Ag7Te [#225] by r²SCAN -> cell volume V 600.3 Å³, number of formula units Z 4, volume per atom 18.76 Å³
AmBi [#166] by r²SCAN -> unit cell volume (hexagonal axes, Z = 3) 208.6 Å³
Mg3Y3AuSi2 [#189] by r2SCAN-L -> unit cell volume 192.6 Å³, number of atoms in the cell 9, volume per atom 21.40 Å³
HgSiF6 [#148] by vdW-DF2 -> volume of the unit cell (hexagonal axes) 319.0 Å³, number of formula units Z 3
BaPbTiSnO6 [#119] by GGA-PBE -> cell volume V 270.0 Å³, number of atoms in the cell 20, volume per atom 13.50 Å³
SrSnSb2 [#122] by r²SCAN -> cell volume (16 atoms) 601.3 Å³
Cd5HgS4Se2 [#164] by PET-OMAD-S (machine-learned potential) -> conventional cell volume (Z = 1) 248.1 Å³, volume per atom 20.68 Å³
RbCuZrSe3 [Cmcm] by vdW-DF3-opt2 -> conventional cell volume (Z = 4) 593.0 Å³, volume per atom 24.71 Å³
MnRh2Al3 [#123] by DFT-LDA -> unit cell volume 75.29 Å³, number of atoms in the cell 6
NiAu2Zn3 [#123] by HSE -> unit-cell volume (Z = 1) 87.44 Å³
Zr2TiPt2Ni [#11] by MACE-MPA-0 (machine-learned potential) -> cell volume 211.3 Å³, number of formula units Z 2, volume per atom 17.61 Å³
AgCu3O2 [#166] by vdW-DF-cx -> unit-cell volume (hexagonal axes, 18 atoms) 253.2 Å³, volume per atom 14.07 Å³
Cs2Mn2O(AsO4)2 [R-3m] by r2SCAN+U -> volume of the unit cell (hexagonal axes, 45 atoms) 769.0 Å³, volume per atom 17.09 Å³
InNiSb [#216] by DFT-LDA -> unit cell volume (12 atoms) 231.5 Å³
Nb5Si [#65] by GGA-PBEsol -> cell volume (12 atoms) 201.1 Å³
Fe6AlGe [#123] by DFT-LDA -> volume of the unit cell 89.51 Å³, number of formula units Z 1